Cu3TaSeS3 in No. 160 by PET-OMat-S (machine-learned potential) => unit-cell volume (hexagonal axes, Z = 3) 518.8 Å³
MgSn3S4 in No. 166 by PBE => volume of the unit cell (hexagonal axes) 560.6 Å³, number of formula units Z 3
RbLaO2 in R3m by PBEsol => cell volume V (hexagonal axes, Z = 3) 232.9 Å³, volume per atom 19.41 Å³
KFe2PdI8 in No. 2 by r²SCAN+U+rVV10 => cell volume V (Z = 1) 441.5 Å³, volume per atom 36.79 Å³
Ti4RhCu in No. 65 by PBEsol => unit cell volume 178.3 Å³, number of atoms in the cell 12, volume per atom 14.86 Å³
Gd3InS6 in Pnnm by r²SCAN => volume of the unit cell 874.8 Å³, number of atoms in the cell 40
Y3FeInS7 in No. 173 by PBEsol => unit cell volume (24 atoms) 480.0 Å³, volume per atom 20.00 Å³
GaAlAsSb in No. 160 by PBE => cell volume V (hexagonal axes, 12 atoms) 320.0 Å³
V2SiO4 in No. 62 by r²SCAN+U => volume of the unit cell (28 atoms) 309.7 Å³
Cr2FeRuN in No. 123 by r²SCAN => unit cell volume (5 atoms) 52.85 Å³
V4AuSnC2 in No. 187 by r²SCAN+SOC => volume of the conventional unit cell (8 atoms) 102.6 Å³
Cs2SnI6 double perovskite by BLYP => cell volume V 1991 Å³, number of formula units Z 4, volume per atom 55.32 Å³
Li2PdZnO4 in P2/m by HSEsol => volume of the conventional unit cell (8 atoms) 72.61 Å³
Pb3SnTe4 in No. 12 by PBEsol => cell volume V 525.7 Å³, number of atoms in the cell 16
rhombohedral AlF3 by r²SCAN => unit cell volume (hexagonal axes) 257.5 Å³, number of atoms in the cell 24, volume per atom 10.73 Å³
Ag2PbPBr in No. 65 by PBE => volume of the conventional unit cell (Z = 2) 259.7 Å³